Formula & Symmetry & Functional & Result \\
\hline
ReNa₃O₅ & P3₁21, No. 152 & DFT-r2SCAN & mean Bader charge (Na) 0.89 e; mean Bader charge (Re) 2.99 e; mean Bader charge (O) -1.13 e \\
Mn2Te3 & P63/mcm & DFT-r2SCAN & mean Bader charge (Mn) 0.92 e; mean Bader charge (Te) -0.62 e \\
Sn₂MnCuTe₅ & Cmc2₁, No. 36 & r2SCAN+rVV10 & mean Bader charge (Cu) 0.20 e; mean Bader charge (Mn) 0.90 e; mean Bader charge (Sn) 0.69 e; mean Bader charge (Te) -0.50 e \\
K4B2O5 & C2/c & DFT-r2SCAN & mean Bader charge (K) 0.84 e; mean Bader charge (B) 2.38 e; mean Bader charge (O) -1.63 e \\
SnRhCa₃ & Fmmm, No. 69 & DFT-r2SCAN & mean Bader charge (Ca) 1.27 e; mean Bader charge (Rh) -2.05 e; mean Bader charge (Sn) -1.76 e \\
PdPt3Se8 & R-3m & r2SCAN+rVV10 & mean Bader charge (Pd) 0.32 e; mean Bader charge (Pt) 0.18 e; mean Bader charge (Se) -0.11 e \\
BaNpO₄(OH)·H₂O & P1̄, No. 2 & DFT-r2SCAN & mean Bader charge (Ba) 1.69 e; mean Bader charge (Np) 2.94 e; mean Bader charge (O) -1.08 e; mean Bader charge (H) 0.61 e \\
Re₂MgSr₄O₁₂ & R3̄m, No. 166 & DFT-r2SCAN & mean Bader charge (Sr) 1.66 e; mean Bader charge (Mg) 1.76 e; mean Bader charge (Re) 3.10 e; mean Bader charge (O) -1.22 e \\
AmPbF₇ & P2₁, No. 4 & DFT-r2SCAN & mean Bader charge (Pb) 2.51 e; mean Bader charge (Am) 2.43 e; mean Bader charge (F) -0.71 e \\
IrRuSrAs₂ & I4̄m2, No. 119 & DFT-r2SCAN & mean Bader charge (Sr) 1.46 e; mean Bader charge (Ru) -0.14 e; mean Bader charge (Ir) -0.64 e; mean Bader charge (As) -0.34 e \\
WFePd14 & P4/mmm & DFT-r2SCAN & mean Bader charge (W) 1.22 e; mean Bader charge (Fe) 0.89 e; mean Bader charge (Pd) -0.15 e \\
NbNi12Sb3 & P4/mmm & DFT-r2SCAN & mean Bader charge (Nb) 1.28 e; mean Bader charge (Ni) -0.17 e; mean Bader charge (Sb) 0.26 e \\
PuBi₂Tl₃Se₆ & C2/m, No. 12 & r2SCAN+rVV10 & mean Bader charge (Tl) 0.55 e; mean Bader charge (Bi) 1.15 e; mean Bader charge (Pu) 1.72 e; mean Bader charge (Se) -0.95 e \\
BaAgF4 & Cmcm & DFT-r2SCAN & mean Bader charge (Ag) 1.20 e; mean Bader charge (Ba) 1.76 e; mean Bader charge (F) -0.74 e \\
Sr3Cu2Si2 & C2/m & DFT-r2SCAN & mean Bader charge (Sr) 1.32 e; mean Bader charge (Cu) -0.72 e; mean Bader charge (Si) -1.27 e \\
Al₂Ga₂Mg₇ & P1̄, No. 2 & DFT-r2SCAN & mean Bader charge (Mg) 1.39 e; mean Bader charge (Ga) -2.48 e; mean Bader charge (Al) -2.39 e \\